Computed values

- Sc4ZnGaO in Cmcm: r2SCAN energy above hull (E_hull) 95 meV atom⁻¹, atomisation energy per atom 4.53 eV/atom, density of states at the Fermi level 0.48 per eV per atom, γ_bare 7.98 mJ/(mol K²), mass density 4.29 g/cm³